With r2SCAN, we obtain for the Ga 2p core level of GaSe [P-6m2] (reference: gallium, in space group 64) a binding energy below the valence band edge of 1117.21 eV, a core-level shift of 0.81 eV, an initial-state contribution to the core-level shift of -0.08 eV and a final-state contribution to the CLS of 0.89 eV.